Computed values

r²SCAN predicts that YTi2Pt9 [P4/mmm] has a Drude plasma frequency of 2.76 eV, a r.m.s. Fermi speed of 3.84 ×10⁵ m/s, a λ × ρ$_0$ of 27.6 ×10⁻¹⁶ Ω m², a minimum unscreened plasma frequency of 2.41 eV, an ω$_p$,max of 2.92 eV and a ρλ along the most favorable axis of 25.3 ×10⁻¹⁶ Ω m².
r2SCAN+rVV10 gives Yb3P2S8 [P-3m1] a Drude plasma frequency of 0.76 eV, a r.m.s. Fermi speed of 1.17 ×10⁵ m/s, a λ × ρ$_0$ of 189 ×10⁻¹⁶ Ω m², a minimum unscreened plasma frequency of 0.69 eV, an ω$_p$,max of 0.88 eV and a ρλ along the most favorable axis of 181 ×10⁻¹⁶ Ω m².